| crystal | space group | method | remark | result |
|---|---|---|---|---|
| CaCo3As2 | C2/m | r²SCAN | - | magnetic moment 4.63 μB per formula unit |
| monoclinic VBO4 | P2_1 | r²SCAN | - | magnetic moment 0.00 μB/formula unit |
| orthorhombic BaHgFeAs2 | F222 | RPBE | - | total magnetic moment 0.00 μB/formula unit |
| Eu2Re3Ru | P63/mmc | PBE+U | another spin order may be lower | net magnetic moment 13.69 μB per formula unit |
| tetragonal CrPt2In | P4/mmm | HSE | - | net magnetic moment 0.00 μB per formula unit |
| Ba2Nb5O8N | P4/mmm | r²SCAN | - | total spin moment 0.00 μB/formula unit |
| rhombohedral AlSiSe | R-3m | r2SCAN+rVV10 | - | magnetic moment 0.00 μB per formula unit |
| TlCaBr3 | Pnma | r²SCAN | - | magnetic moment 0.00 μB/formula unit |
| Hf21HgGe2C14Sb12 | R-3 | r²SCAN | - | net magnetic moment 0.00 μB per formula unit |
| orthorhombic MnCoAsF | Pmmn | r2SCAN+rVV10 | - | total spin moment 0.00 μB per formula unit |
| tetragonal BeAl2Se4 | I-4 | HSEsol | - | net magnetic moment 0.00 μB/formula unit |
| cubic LiZrPtZn | F-43m | r²SCAN | - | net magnetic moment 0.90 μB/formula unit |
| hexagonal iron diboride (FeB2) | P6/mmm | LDA | - | total magnetization per formula unit 0.57 μ_B |
| trigonal CoIr | P3m1 | TM | another spin order may be lower | total magnetic moment 1.69 μB per formula unit |
| Mn2HgSeTe2 | Cm | AM05 | not the ground state | total magnetization per formula unit 10.00 μ_B |
| orthorhombic FeRuCo8Cu6 | Fmmm | r²SCAN | another spin order may be lower | total spin moment 19.30 μB per formula unit |